Calculated properties

We ran r2SCAN+DMFT at 600 K with U = 7.6 eV and a fixed double counting on Co3Ni in Pm-3m (u: 7.6, double counting: fixed, bands: r2scan, kelvin: 600) and found that its magnetic-ion share of the DMFT DOS at the gap edge where that share is smaller (0 if gapless or if a wide band sets the gap) is 0.00 %.
When In2SnTe in I-42d is calculated with r2SCAN+rVV10, the average In vibrational frequency ω_av is 105 cm^-1, the average Sn vibrational frequency ω_av is 122 cm^-1 and the average Te vibrational frequency ω_av is 98 cm^-1.
We ran DFT (r2SCAN) on Zr3AgN in Cmcm and found that its V_zz(Ag) is 9.95 ×10²¹ V/m², its η_Q(Ag) is 0.45, its V_zz(N) is 0.51 ×10²¹ V/m², its η_Q(N) is 0.02, its N quadrupolar coupling constant C_Q (absolute value) is 0.253 MHz and its highest-frequency N NQR line is 0.190 MHz.
We ran r2SCAN+rVV10 on the (201) surface of NaSn3Te4 in Cmmm and found that its vacuum work function is 4.66 eV.
We ran r2SCAN+rVV10 shifted to the HSE06 gap on C8H7KO2Se in P21/c and found that its refractive index n (λ → ∞) is 1.81, its high-frequency relative permittivity is 3.29, its n at 589 nm is 1.87, its double refraction at long wavelengths is 0.108, its optical birefringence at 589 nm is 0.118 and its Abbe number (ν_d) is 19.
When a S_N center in h-boron nitride in P63/mmc (at the defect's most favorable μ limit) is calculated with r2SCAN+rVV10 with HSE06 band edges (remark: The perfect crystal gains by a distortion that a defect or a carrier set off in another calculation, so it is probably unstable at 0 K, and these numbers are for the undistorted form), the energy of formation for net charge +1 with the electron chemical potential at the VBM is 0.15 eV, the energy of formation for net charge 0 with the electron chemical potential at the VBM is 4.08 eV and the energy of formation for net charge -1 with the electron chemical potential at the VBM is 8.69 eV.
When LiCdNp2O8 in C2/m is calculated with DFT (r2SCAN), the DOS(E_F) (with SOC) is 0.62 per eV per atom.
We ran LDA (VWN) on HfFeNi6 in P4/mmm and found that its magnetic moment is 0.56 μB/atom.
We ran DFT (r2SCAN) on SrCa2O3 in P-3m1 and found that its O rms vibrational amplitude per axis at 0 K is 5.8 pm, its O rms vibrational amplitude per axis at 300 K is 8.0 pm, its Ca rms vibrational amplitude per axis at 0 K is 4.5 pm, its Ca rms vibrational amplitude per axis at 300 K is 7.3 pm, its Sr rms vibrational amplitude per axis at 0 K is 3.7 pm and its Sr rms vibrational amplitude per axis at 300 K is 7.1 pm.
When SrScO(AsO4) in C2/c (at 300 K) is calculated with DFT (r2SCAN), the κ_L ∥ a (within one 100 nm grain) is 2.5 W/mK, the b-axis lattice thermal conductivity of a single 100 nm grain is 2.0 W/mK and the lattice thermal conductivity along the c axis within a single 100 nm grain is 2.3 W/mK.
We ran DFT (r2SCAN) on Cr2CAs in P63/mmc and found that its mass per unit volume is 6.64 g/cm3, its cohesive energy is 4.50 eV per atom and its total density of states (TDOS) at E_F is 0.414 per eV per atom.
We ran DFT (r2SCAN) on BaZnOTe in P63mc and found that its powder SHG coefficient is 2.38 pm/V, its maximum SHG coefficient d for parallel pump and harmonic polarizations is 5.84 pm/V and its Miller's delta is 0.026 pm/V.